Computed values

According to Hartree-Fock, Rb2HgSnTe4 [I-42m] has a calculated Eg of 6.05 eV.

At the r2SCAN level, LaScIn2O6 [R-3] (-0.8% uniaxial strain along [11-20]) shows a calculated Eg of 3.43 eV.

According to r2SCAN+SOC, Mo4BSi [P4/mcc] has a calculated Eg of 0.00 eV.

At the HSE06 level, In2Ga4AlP7 [R3m] shows a calculated Eg of 2.01 eV.

According to N12, CaRuZn [Imma] has a calculated Eg of 0.00 eV.

At the HSE06 level, ZrRh2Ga [Immm] shows a calculated Eg of 0.00 eV.

According to evGW0@PBEsol, Ba2SrY4O9 [R3] has a calculated Eg of 5.06 eV.

At the LDA level, ordered Cd0.2Mg0.8Se0.2Te0.8 [I4/mmm] (4 GPa) (remark: doubtful: the gap is so narrow that the bands may be crossed or inverted) shows a calculated Eg of 0.06 eV.

According to LDA, CuAl2Ru2 [P4/m] (superlattice, 1/1 stacking) has a calculated Eg of 0.00 eV.

According to r2SCAN, ScHf2As3 [C2/m] has a calculated Eg of 0.00 eV.

According to r2SCAN, Sr4Rh2Ga3 [C2/m] has a calculated Eg of 0.00 eV.

At the HSE06 level, ordered MgZr0.5Ti0.5N2 [P2/m] shows a calculated Eg of 1.56 eV.

At the HSE06 level, K3Na3NiF8 [R-3m] shows a calculated Eg of 6.22 eV.

According to r2SCAN+rVV10, Cs2NiFeS4 [Fddd] has a calculated Eg of 0.66 eV.

According to r2SCAN0, Cs2CuIrCl6 [Fm-3m] has a calculated Eg of 3.12 eV.

According to r2SCAN, the SrAgBi(11-20) surface [R-3m] (5.0-Å-thick slab) has a calculated Eg of 0.00 eV.

According to HSE06, TiFeCo6 [P4/mmm] has a calculated Eg of 0.00 eV.

According to HSEsol, a 2D sheet of VCl3 has a calculated Eg of 2.42 eV.

At the HSE06 level, Na3Ac2(BO3)3 [Amm2] shows a calculated Eg of 5.19 eV.

At the HSE06 level, SrZrF6 [Fm-3m] shows a calculated Eg of 9.34 eV.

According to HSE06, K6OSe2 [P-3m1] has a calculated Eg of 2.82 eV.

According to DD-PBE0, SrMgPF [P4/nmm] has a calculated Eg of 2.74 eV.

At the r2SCAN level, Pd12CuAu3 [P4/mmm] shows a calculated Eg of 0.00 eV.

Measurements on unstrained TiO2 (phase not stated) find a band gap of 3.2 eV. At the GFN1-xTB (tight binding) level, ramsdellite TiO2 [Pnma] (-2.4% uniaxial strain along [001]) shows a calculated Eg of 1.95 eV.